Computed values

Compound, Symmetry, Theory, Remark, Result
GaFe3Mn6, I4_1md, r2SCAN, the magnetic order is undecided, net moment 6.63 μB per formula unit
Bi2NiTiO6, P21/c, r2SCAN+U, -, total magnetic moment per formula unit 0.00 μB
Cu2SrO3, Cmmm, r2SCAN, -, net magnetic moment per formula unit 0.00 μB
Cu49Ni2Ge6, Cm, r2SCAN, -, total spin moment 0.00 μB/formula unit